| Formula | Symmetry | Theory | Remark | Result |
|---|---|---|---|---|
| tetragonal MgBeSi₂As₄ | I4̄, tetragonal | DFT-r2SCAN | - | cell volume V 338.6 Å³; number of formula units Z 2 |
| monoclinic Bi(OH)₂F | P2₁/m, monoclinic | DFT-HSE06 | - | unit-cell volume (Z = 2) 130.2 Å³ |
| ZrTi2VSi4 | Pmm2 | PET-MAD-S 1.6 (machine-learned potential) | - | conventional cell volume 122.7 Å³; number of atoms in the cell 8; volume per atom 15.34 Å³ |
| tetragonal MgMnPd₄Au₂N₂ | I4/mmm, tetragonal | DFT-r2SCAN | not the ground state | volume of the conventional unit cell (20 atoms) 278.9 Å³ |
| cubic Rb₄ClBr₃ | Pm3̄m, cubic | DFT-PBEsol | - | unit cell volume 311.4 Å³; number of formula units Z 1 |
| B2 RhAl | Pm-3m | DFT-PBEsol | - | volume of the conventional unit cell 26.25 Å³; number of atoms in the cell 2 |
| triclinic Gd₃YMo₆O₂₄ | P1, triclinic | DFT-r2SCAN | - | unit cell volume (34 atoms) 464.4 Å³ |
| orthorhombic CaPtSi | Pnma, orthorhombic | rev-vdW-DF2 | - | cell volume 226.2 Å³; number of formula units Z 4 |
| In4As3P | P-43m | DFT-r2SCAN | - | conventional cell volume (8 atoms) 222.2 Å³ |
| Mg3Sc4Ti | P4/mmm | DFT-PBEsol | - | volume of the conventional unit cell (8 atoms) 176.2 Å³; volume per atom 22.03 Å³ |
| tetragonal SrNaN | I4mm, tetragonal | SCAN | - | unit cell volume (Z = 2) 103.6 Å³ |
| tetragonal Ba₂GeTe₄ | I4̄2m, tetragonal | r2SCAN+rVV10 | - | unit cell volume 534.9 Å³; number of atoms in the cell 14 |